formula & symmetry & method & result \\
\hline
cubic CuPd$_{2}$Mg & Fm$\bar{3}$m, No. 225 & DFT (r2SCAN) & lowest principal value of ρ$_{e}$-ph at room temperature from the r2SCAN functional 3.31 uOhm cm; r2SCAN electrical resistivity anisotropy ratio (max/min) 1; phonon-limited resistivity at 77 K from the Ziman formula (r2SCAN) 0.57 uOhm cm; temperature coefficient of the phonon-limited resistivity at room temperature in r2SCAN 0.358 % per K; Drude mean free time of electrons at room temperature from the r2SCAN functional 44.6 fs; unscreened plasma frequency ω$_{p}$ from the r²SCAN functional 5.76 eV \\
rocksalt nickel monohydride & - & DFT (r2SCAN) & lowest principal value of ρ$_{e}$-ph at room temperature from the r2SCAN functional 5.06 uOhm cm; r2SCAN electrical resistivity anisotropy ratio (max/min) 1; phonon-limited resistivity at 77 K from the Ziman formula (r2SCAN) 0.35 uOhm cm; temperature coefficient of the phonon-limited resistivity at room temperature in r2SCAN 0.57 % per K; Drude scattering time τ at room temperature 28.4 fs; unscreened plasma frequency ω$_{p}$ from the r²SCAN functional 5.84 eV \\